First-principles data

Compound; Space group; Case; Functional; Remark; Substitution energy E_sub [eV]
tetragonal YOCl; P4/nmm; Ba substituting for Y, 1 in 8; DFT (LDA); doubtful: it relaxed to a cell whose proportions differ from the given one's by over 8%; 4.35